Computed values

* Sr2Cs3Br2Cl5 [I4/mmm]: r²SCAN+rVV10 distance between the nearest strontium and chlorine atoms 2.80 Å, distance between the nearest strontium and bromine atoms 2.98 Å, distance between the nearest cesium and bromine atoms 3.53 Å, distance between the nearest cesium and chlorine atoms 3.75 Å
* InV2Cl6 [P-31m]: r²SCAN+U+rVV10 distance between the nearest vanadium and chlorine atoms 2.47 Å, distance between the nearest indium and chlorine atoms 2.82 Å
* Sr2Au4ZnSi3 [P-4m2]: r2SCAN distance between the nearest gold and silicon atoms 2.48 Å, distance between the nearest gold and zinc atoms 2.58 Å, distance between the nearest strontium and silicon atoms 3.36 Å
* lanthanum bismuth antimonide La5Bi2Sb2 [Cmce]: r²SCAN+rVV10 distance between the nearest lanthanum and antimony atoms 3.25 Å, distance between the nearest lanthanum and bismuth atoms 3.31 Å
* Ba2Au3As [Fmmm]: r2SCAN distance between the nearest gold and arsenic atoms 2.63 Å, distance between the nearest barium and gold atoms 3.47 Å
* intermetallic BaAg2AuZn [Imm2]: r2SCAN shortest Ag–Ag bond length 2.70 Å, distance between the nearest gold and zinc atoms 2.70 Å, distance between the nearest barium and gold atoms 3.51 Å
* strontium tantalum selenide SrTa3Se6 [P6_3/mcm]: r²SCAN+rVV10 distance between the nearest tantalum and selenium atoms 2.59 Å, distance between the nearest strontium and selenium atoms 3.04 Å
* intermetallic Y5Pd6In11 [Cmmm]: r2SCAN distance between the nearest palladium and indium atoms 2.64 Å, distance between the nearest yttrium and palladium atoms 2.90 Å, distance between the nearest yttrium and indium atoms 3.16 Å
* Ca2HfPt4Si3 [P-4m2]: r2SCAN distance between the nearest platinum and silicon atoms 2.38 Å, distance between the nearest hafnium and platinum atoms 2.63 Å, distance between the nearest calcium and silicon atoms 3.16 Å
* Pd2AuBr6 [C2/m]: r²SCAN+rVV10 distance between the nearest palladium and bromine atoms 2.44 Å, distance between the nearest gold and bromine atoms 2.58 Å
* CaSn2Ge [P4/mmm]: r2SCAN distance between the nearest calcium and germanium atoms 3.23 Å, shortest Sn–Sn bond length 3.23 Å
* Fr2MgFe(CN)6 [Fm-3m]: r2SCAN distance between the nearest carbon and nitrogen atoms 1.17 Å, distance between the nearest iron and carbon atoms 1.88 Å, distance between the nearest magnesium and nitrogen atoms 2.16 Å, distance between the nearest francium and nitrogen atoms 3.71 Å